DFT results

* tetragonal Al5PtRu4 in P4/mmm, No. 123: r2SCAN density ρ 9.078 g/cc, avg. NN distance r_NN 2.569 angstrom, a 3.006 angstrom, unit cell dimension c 14.86 angstrom, average of the 8 shortest interatomic distances from the Pt site 2.670 angstrom
* orthorhombic BCoRe in Pnma, No. 62: r2SCAN density ρ 14.50 g/cc, cohesive energy 6.30 eV/atom, N(E_F) 0.61 per eV per atom
* orthorhombic Au5FePdPt in Pmm2, No. 25: PBEsol (remark: not the ground state) density ρ 17.56 g/cc, avg. NN distance r_NN 2.769 angstrom, a 3.893 angstrom, lattice constant b 4.040 angstrom, unit cell dimension c 8.072 angstrom, average of the 12 shortest interatomic distances from the Pd site 2.804 angstrom
* monoclinic SSiTe in P2_1/c, No. 14: r2SCAN+D4 density ρ 3.46 g/cc, decomposition energy (negative if stable) 29 meV per atom
* trigonal CCr2Hg2 in P-3m1, No. 164: r2SCAN density ρ 11.36 g/cc, decomposition energy (negative if stable) 59 meV per atom, cohesive energy 3.05 eV/atom, N(E_F) 0.35 per eV per atom
* tetragonal B2GeSe5 in I4_1/a, No. 88: r2SCAN+rVV10 density ρ 3.76 g/cc, decomposition energy (negative if stable) 58 meV per atom, cohesive energy 3.95 eV/atom
* KV3Si6O17 in Cm: r2SCAN+U+rVV10 density ρ 3.00 g/cc, decomposition energy (negative if stable) 18 meV per atom
* tetragonal Co2GeTeTi2 in I-42d, No. 122: r2SCAN density ρ 7.32 g/cc, decomposition energy (negative if stable) -14 meV per atom, cohesive energy 4.79 eV/atom
* orthorhombic AlCu5Nb2 in Pmmm, No. 47: r2SCAN density ρ 7.919 g/cc, avg. NN distance r_NN 2.672 angstrom, a 3.746 angstrom, lattice constant b 3.830 angstrom, unit cell dimension c 7.755 angstrom, average of the 12 shortest interatomic distances from the Cu site 2.701 angstrom
* amorphous Ge22Te78: r2SCAN+rVV10 (remark: a learned potential made the glass) density ρ 5.432 g/cc, Young's modulus 19.256 GPa, CN_avg 2.570, average bond length 2.714 angstrom, formation energy E_f 0.077 eV/atom
* Ba2CaMgC4O12 in Pm: r2SCAN density ρ 3.778 g/cc, avg. NN distance r_NN 1.512 angstrom, a 6.614 angstrom, lattice constant b 5.119 angstrom, unit cell dimension c 7.916 angstrom, β (conventional cell) 108.3 degrees
* hexagonal FeSc2Tc3 in P6_3/mmc, No. 194: r2SCAN density ρ 7.46 g/cc, decomposition energy (negative if stable) 3 meV per atom, cohesive energy 5.53 eV/atom, N(E_F) 0.76 per eV per atom